Calculated properties

With r2SCAN meta-GGA, we obtain for Al9Ca2Ir3 (space group C2/c) a Vzz at the Ca nucleus of -0.69 ×10²¹ V/m², a ηQ(Ca) of 0.40, an absolute value of eQV_zz/h at the calcium nucleus of 0.682 MHz and a max. NQR freq. (Ca) of 0.144 MHz.
Calculations on Cu3NTi3 (space group Fd-3m) with r2SCAN meta-GGA yield a Ti atomic magnetic moment μ(Ti) of 0.11 μ_B.
With r2SCAN + spin-orbit coupling, we obtain for holes in Cu2InO4Y (space group P-3m1) (remark: The undoped crystal's own electrons and holes change the coefficient by 10 μV/K or more up to 10¹⁸ per cm³ at 600 K and up to 10¹⁹ at 900 K, and the second set's often at heavier doping and lower temperature too. Those values, of which some even have their sign reversed, hang on the gap, and on giving electrons and holes the same relaxation time. r2SCAN usually makes a gap too narrow. HSE06 gives these bands a gap of 1.89 eV) a thermoelectric power (TEP) at room temperature with doping of 1e+18 per cubic centimetre of 806 μV/K, a thermoelectric power (TEP) at room temperature with doping of 1e+19 per cubic centimetre of 608 μV/K, a thermoelectric power (TEP) at room temperature with doping of 1e+20 per cubic centimetre of 410 μV/K and a thermoelectric power (TEP) at room temperature with doping of 1e+21 per cubic centimetre of 214 μV/K.
Calculations on ErCoC2 (space group Amm2) with r2SCAN meta-GGA (remark: without LO-TO splitting) yield a highest phonon wavenumber at q = 0 (without LO–TO splitting) of 1330 cm-1.
With r2SCAN meta-GGA, we obtain for Au5GaPd6 (space group Immm) a Pd 4d orbital occupancy per atom of 9.4, a barycentre of the filled part of the Pd 4d band referenced to the Fermi energy of -2.37 eV, an Au 5d orbital occupancy per atom of 9.7, a barycentre of the filled part of the Au 5d band referenced to the Fermi energy of -3.89 eV, a Ga 4s orbital occupancy per atom of 1.2 and a barycentre of the filled part of the Ga 4s band referenced to the Fermi energy of -6.94 eV.
With r2SCAN with HSE06 band edges, we obtain for a phosphorus-on-silicon antisite defect in BaP10Si7 (space group P1) (at (0.67, 0.38, 0.17), Wyckoff 1a) (remark: further charges may be stable) a 300 K emission peak width (FWHM) for capture of a VBM hole by the -1 charge state of 0.28 eV.
Calculations on Ba4PtCuZn2 (space group P-6m2) with r2SCAN+rVV10 yield a slope of ln(magnetic moment) vs. ln(volume) of -6.44 and a B of 14.1 GPa.
Calculations on ClF6K3 (space group P21/c) with HSE06 hybrid DFT yield a calculated Eg^dir of 4.81 eV and a calculated energy gap including spin-orbit interaction of 4.77 eV.
Calculations on O4PV (space group Pnma) with HSE06 hybrid DFT yield a calculated E_gap of 3.44 eV.
With r2SCAN meta-GGA, we obtain for Co6GaTa (space group Fm-3m) an E_form of 0.04 eV/atom.
Calculations on lithium replacing beryllium in AsBePSi (space group Cc) with HSE06 hybrid DFT yield a charge-state transition level (0/-) referenced to the VBM of 0.05 eV and a charge-state transition level (0/-) under the CBM of 1.66 eV.
With HSE06 hybrid DFT, we obtain for Cs2S5Th2 (space group Cmce) a calculated Eg^dir of 1.98 eV, a calculated energy gap including spin-orbit interaction of 1.81 eV and a calculated lowest direct bandgap including spin-orbit interaction of 1.83 eV.
With PBEsol+DMFT, we obtain for Pt7Ni4 (space group P-1) (+1% biaxial strain in the (010) plane) a largest lasting magnetic moment of any d shell in the paramagnetic regime of 0.408 μ_B, a largest instantaneous d-shell magnetic moment of 1.059 μ_B and a quasiparticle mass renormalisation of 1.638.
With r2SCAN meta-GGA, we obtain for AlGaLaY (space group F-43m) a σ_abs/V for a small spherical nanoparticle in water at λ = 400–700 nm of 13 μm²/μm³ and a σ_abs/V for a small spherical nanoparticle in water at λ = 700–1350 nm of 2.8 μm²/μm³.
With r2SCAN+rVV10 with HSE06 band edges, we obtain for a Si3Ge(112) [diamond structure (110)]/InGaP2(100) [zincblende (110)] junction, fit 2 (remark: not checked against measurements) a ΔEv (film relative to the substrate) of 0.35 eV and a ΔEc (film relative to the substrate) of -0.60 eV.
Calculations on F11GaTa2 (space group Ibam) with r2SCAN meta-GGA yield an electron effective mass mn* (density of states) of 5.3 m0, a Nc at room temperature of 3.1e+20 cm⁻³, an energy distance from the lowest conduction band to the next of 0.07 eV, a mh of 2.5 m0, a m*_DOS,h of 2.7 m0 and an effective density of states in the valence band at room temperature of 1.1e+20 cm⁻³.
Calculations on LiNiO2 (space group C2/m) with r2SCAN+U yield a modulus of elasticity in shear of 92 GPa and an E-modulus of 230 GPa.
With r2SCAN meta-GGA, we obtain for Cu2Sb-type MnAlGe (space group P4/nmm) a density of 5.76 g/cm^3, an energy relative to competing phases of 20 meV atom⁻¹, a cohesive energy per atom of 3.76 eV/atom and a DOS(EF) of 0.31 per eV per atom. In experiments on MnAlGe (P4/nmm), the density is 5.65 g/cm³ (tetragonal).
With r2SCAN meta-GGA, we obtain for BaO3Sr2 (space group P-3m1) a mean vibrational wavenumber of the Ba sublattice of 101 cm-1, a mean vibrational wavenumber of the Sr sublattice of 138 cm-1 and a mean vibrational wavenumber of the O sublattice of 274 cm-1.
Calculations on B2MnO6Sn2 (space group C2/m) with r2SCAN+U+rVV10 yield a vibrational contribution to the free energy at 50 K of 84 meV atom⁻¹, a vibrational contribution to the free energy at 100 K of 82 meV atom⁻¹, a vibrational contribution to the free energy at 200 K of 71 meV atom⁻¹, a vibrational contribution to the free energy at 298 K of 54 meV atom⁻¹, a vibrational contribution to the free energy at 600 K of -33 meV atom⁻¹ and a vibrational contribution to the free energy at 1000 K of -200 meV atom⁻¹.
With r2SCAN+U, we obtain for CaNiO8S2 (space group C2/m) an electron effective mass along b of 35 m0.
Calculations on Ca3Cu7Pd2 (space group R-3m) with r2SCAN meta-GGA yield an imaginary part of the interband dielectric function at 0.5 eV of 82, an imaginary part of the interband dielectric function at 0.75 eV of 41, an imaginary part of the interband dielectric function at 1 eV of 31, an imaginary part of the interband dielectric function at 1.25 eV of 19, an imaginary part of the interband dielectric function at 1.5 eV of 15 and an imaginary part of the interband dielectric function at 2 eV of 11.
Calculations on KTe2Y (10-17) (space group R-3m) with r2SCAN meta-GGA yield a surface energy of 0.35 J/m^2.
With DFT-LDA, we obtain for Cd4SnTe5 (space group R-3m) an E_form of -0.28 eV/atom.